formula	symmetry	system	theory	result
Sc₃Rh₄TiTe₄	P-43m	double counting: fixed, bands: r2scan, kelvin: 600	r2SCAN+DMFT at 600 K with a fixed double counting, paramagnetic	paramagnet's gap by DMFT 0.0 eV; mass enhancement by DMFT 1.29; electronic heat capacity coefficient γ by DMFT, per formula unit 37.3 mJ/(mol K²); paramagnet's largest lasting local moment along one axis by DMFT 0.66 μB; largest instantaneous local moment along one axis by DMFT 1.60 μB
NiHf₂N₂	I4/mmm	double counting: fixed, bands: pbesol, kelvin: 600	PBEsol+DMFT at 600 K with a fixed double counting, paramagnetic	paramagnet's gap by DMFT 0.0 eV; mass enhancement by DMFT 1.18; electronic heat capacity coefficient γ by DMFT, per formula unit 4.8 mJ/(mol K²); paramagnet's largest lasting local moment along one axis by DMFT 0.11 μB; largest instantaneous local moment along one axis by DMFT 1.061 μB
NaSrNbVO₆	I4₁22	double counting: following, bands: pbesol, kelvin: 600	PBEsol+DMFT at 600 K, paramagnetic	paramagnet's gap by DMFT 0.0 eV; mass enhancement by DMFT 1.98; electronic heat capacity coefficient γ by DMFT, per formula unit 13.8 mJ/(mol K²); paramagnet's largest lasting local moment along one axis by DMFT 0.65 μB; largest instantaneous local moment along one axis by DMFT 1.58 μB
Ni₃C (trinickel carbide)	R-3c	-	PBEsol+DMFT at 600 K with a fixed double counting, paramagnetic	paramagnet's gap by DMFT 0.0 eV; mass enhancement by DMFT 1.36; electronic heat capacity coefficient γ by DMFT, per formula unit 8.1 mJ/(mol K²); largest instantaneous local moment along one axis by DMFT 1.05 μB; paramagnet's largest lasting local moment along one axis by DMFT 0.07 μB
Cr4CoAl3	P4/mmm	double counting: fixed, bands: r2scan, kelvin: 600	r2SCAN+DMFT at 600 K with a fixed double counting, paramagnetic	paramagnet's gap by DMFT 0.0 eV; mass enhancement by DMFT 1.41; electronic heat capacity coefficient γ by DMFT, per formula unit 20.7 mJ/(mol K²); paramagnet's largest lasting local moment along one axis by DMFT 0.35 μB; largest instantaneous local moment along one axis by DMFT 1.98 μB
Co₃Al₂B₂	Cmmm	-	r2SCAN+DMFT at 600 K with a fixed double counting, paramagnetic	paramagnet's gap by DMFT 0.0 eV; mass enhancement by DMFT 1.35; electronic heat capacity coefficient γ by DMFT, per formula unit 13.2 mJ/(mol K²); instantaneous local moment by DMFT 1.36 μB; lasting local moment by DMFT 0.20 μB
Ti3Cr3GaGe2	Pnma	-	PBEsol+DMFT at 600 K with a fixed double counting, paramagnetic	paramagnet's gap by DMFT 0.0 eV; mass enhancement by DMFT 1.43; electronic heat capacity coefficient γ by DMFT, per formula unit 15.4 mJ/(mol K²); instantaneous local moment by DMFT 2.21 μB; lasting local moment by DMFT 0.55 μB
Ti₃W	P2₁/m	-	PBEsol+DMFT at 600 K with a fixed double counting, paramagnetic	paramagnet's gap by DMFT 0.0 eV; mass enhancement by DMFT 1.17; electronic heat capacity coefficient γ by DMFT, per formula unit 17.5 mJ/(mol K²); largest instantaneous local moment along one axis by DMFT 1.66 μB; paramagnet's largest lasting local moment along one axis by DMFT 0.20 μB
V3GeC2	P63/mmc	-	PBEsol+DMFT at 600 K with a fixed double counting, paramagnetic	paramagnet's gap by DMFT 0.0 eV; mass enhancement by DMFT 1.24; electronic heat capacity coefficient γ by DMFT, per formula unit 14.8 mJ/(mol K²); largest instantaneous local moment along one axis by DMFT 1.80 μB; paramagnet's largest lasting local moment along one axis by DMFT 0.24 μB
Zr₂Ni₂Sn	P4/mbm	-	PBEsol+DMFT at 600 K with a fixed double counting, paramagnetic	paramagnet's gap by DMFT 0.0 eV; mass enhancement by DMFT 1.08; electronic heat capacity coefficient γ by DMFT, per formula unit 6.7 mJ/(mol K²); largest instantaneous local moment along one axis by DMFT 1.03 μB; paramagnet's largest lasting local moment along one axis by DMFT 0.03 μB
La₂CoN₂	I4/mmm	double counting: fixed, bands: pbesol, kelvin: 600	PBEsol+DMFT at 600 K with no U on the anions and a fixed double counting, paramagnetic	paramagnet's gap by DMFT 0.0 eV; mass enhancement by DMFT 3.26; electronic heat capacity coefficient γ by DMFT, per formula unit 34.8 mJ/(mol K²); paramagnet's largest lasting local moment along one axis by DMFT 1.07 μB; largest instantaneous local moment along one axis by DMFT 1.67 μB
Ta₂Mn₃Ru	P6₃/mmc	double counting: fixed, bands: pbesol, kelvin: 300	PBEsol+DMFT at 300 K with a fixed double counting, paramagnetic	paramagnet's gap by DMFT 0.0 eV; mass enhancement by DMFT 1.80; electronic heat capacity coefficient γ by DMFT, per formula unit 45.3 mJ/(mol K²); paramagnet's largest lasting local moment along one axis by DMFT 0.60 μB; largest instantaneous local moment along one axis by DMFT 2.23 μB
Sc₂IrO₆	P4₂/mnm	double counting: following, bands: r2scan, kelvin: 600	r2SCAN+DMFT at 600 K with no U on the anions, paramagnetic	paramagnet's gap by DMFT 0.0 eV; mass enhancement by DMFT 1.34; electronic heat capacity coefficient γ by DMFT, per formula unit 18.7 mJ/(mol K²); paramagnet's largest lasting local moment along one axis by DMFT 0.50 μB; largest instantaneous local moment along one axis by DMFT 1.567 μB